| Compound | Space group | System | Method | Remark | E_bind (single He interstitial) [eV] | V(host + one He atom) − V(host) [Å3] |
|---|---|---|---|---|---|---|
| Sc2Al2S2F7 | I4/mmm | interstitial He | SCAN | in a cell of 26 atoms | -0.12 | 0.8 |